DFT results

At the HSE level, K2AuI3Br2 (space group P-1) shows a cell volume V of 326.8 Å³ and a number of atoms in the cell of 8.

At the rSCAN level, Rh5Sn (space group R32, rhombohedral) shows a cell volume V (hexagonal axes, 18 atoms) of 264.6 Å³.

At the TM level, ScAg2Ga (space group P4/mmm, tetragonal) shows a cell volume V (4 atoms) of 72.11 Å³.

At the r²SCAN+rVV10 level, ScTiCo4 (space group F-43m) shows a cell volume V (24 atoms) of 295.2 Å³.

At the rev-vdW-DF2 level, Cu2SnTe3 (space group P21/m) shows a cell volume V of 317.0 Å³ and a number of atoms in the cell of 12.

According to r²SCAN, Cs3Ge (space group P1, triclinic) has a cell volume V of 1345 Å³, a number of formula units Z of 4 and a volume per atom of 84.09 Å³.

At the r²SCAN level, Na6O2S (space group P-31m, trigonal) shows a cell volume V (Z = 1) of 181.5 Å³ and a volume per atom of 20.17 Å³.

According to HSE, LiCuAl2SeTe3 (space group P1) has a cell volume V of 215.8 Å³, a number of formula units Z of 1 and a volume per atom of 26.98 Å³.

At the optB88-vdW level, NaCl-type UN shows a cell volume V (8 atoms) of 116.2 Å³.

According to GGA-PBEsol, LaBi2GaBr3 (space group P4/mmm) has a cell volume V of 229.5 Å³, a number of atoms in the cell of 7 and a volume per atom of 32.79 Å³.

At the r²SCAN level, Sr3Pd3AlH12 (space group R-3m, rhombohedral) shows a cell volume V (hexagonal axes) of 641.8 Å³ and a number of atoms in the cell of 57.

At the optB86b-vdW level, Li2ZnGe (space group F-43m, cubic) shows a cell volume V (Z = 4) of 229.1 Å³.

According to CHGNet 0.3.0+D3(BJ) (machine-learned potential), Hg3AsSe4I (space group P63mc) has a cell volume V (Z = 2) of 512.6 Å³ and a volume per atom of 28.48 Å³.

At the GGA-PBEsol level, CuZnP2O7 (space group C2/c, monoclinic) shows a cell volume V of 478.0 Å³ and a number of formula units Z of 4.

At the PBE0+SOC level, Ca4N2HI (space group R-3m, rhombohedral) shows a cell volume V (hexagonal axes) of 464.8 Å³ and a number of formula units Z of 3.

According to PBEsol0, RbCaSbI6 (space group P312, trigonal) has a cell volume V of 424.4 Å³ and a number of formula units Z of 1.